[BEEF-vdW] GaSbS2 (P2/c): computed band gap = 0.0 eV